ScAuGe in P63mc, electrons; HSE06 with spin–orbit coupling; highest power factor over relaxation time (300 K) 6.4 ×10¹⁰ W/(m K² s); highest power factor over relaxation time (600 K) 12 ×10¹⁰ W/(m K² s); highest power factor over relaxation time (900 K) 9.7 ×10¹⁰ W/(m K² s)
CaSn₅Se₆ in C2/m, #12, hole transport; r2SCAN with spin–orbit coupling (remark: The undoped crystal's own electrons and holes change the coefficient by 10 μV/K or more up to 10¹⁹ per cm³ at 600 K and up to 10¹⁹ at 900 K, and the second set's often at heavier doping and lower temperature too. Those values hang on the gap, and on giving electrons and holes the same relaxation time. r2SCAN usually makes a gap too narrow. HSE06 gives these bands a gap of 0.35 eV); highest power factor over relaxation time (with a coefficient of at least 100 microvolt per K, 300 K) 8.9 ×10¹⁰ W/(m K² s)
Ag2CdGeS4 in Pna21, holes; HSE06 with spin–orbit coupling; highest power factor over relaxation time (300 K) 9.0 ×10¹⁰ W/(m K² s); highest power factor over relaxation time (600 K) 21 ×10¹⁰ W/(m K² s); highest power factor over relaxation time (900 K) 27 ×10¹⁰ W/(m K² s)
CuRhS₂ in R-3m, #166, mobile electrons; HSE06 with spin–orbit coupling; highest power factor over relaxation time (with a coefficient of at least 100 microvolt per K, 600 K) 50 ×10¹⁰ W/(m K² s)
FeSi-type osmium monosilicide, hole transport; HSE06 with spin–orbit coupling; highest power factor over relaxation time (300 K) 10 ×10¹⁰ W/(m K² s); highest power factor over relaxation time (600 K) 25 ×10¹⁰ W/(m K² s); highest power factor over relaxation time (900 K) 38 ×10¹⁰ W/(m K² s)
Ag3PTe4 in Pmn21, holes; HSE06 with spin–orbit coupling; highest power factor over relaxation time (600 K) 16 ×10¹⁰ W/(m K² s); highest power factor over relaxation time (900 K) 24 ×10¹⁰ W/(m K² s)
AgScTe₂ in P-3m1, #164, hole transport; r2SCAN with spin–orbit coupling (remark: The undoped crystal's own electrons and holes change the coefficient by 10 μV/K or more up to 10¹⁸ per cm³ at 300 K, up to 10¹⁹ at 600 K and up to 10²⁰ at 900 K, and the second set's often at heavier doping and lower temperature too. Those values hang on the gap, and on giving electrons and holes the same relaxation time. r2SCAN usually makes a gap too narrow. HSE06 gives these bands a gap of 0.52 eV); highest power factor over relaxation time (with a coefficient of at least 100 microvolt per K, 300 K) 2.0 ×10¹⁰ W/(m K² s)
Ba₂SnSbAs in P2₁/m, #11, hole transport; HSE06 with spin–orbit coupling; highest power factor over relaxation time (300 K) 3.8 ×10¹⁰ W/(m K² s); highest power factor over relaxation time (600 K) 9.1 ×10¹⁰ W/(m K² s); highest power factor over relaxation time (900 K) 13 ×10¹⁰ W/(m K² s)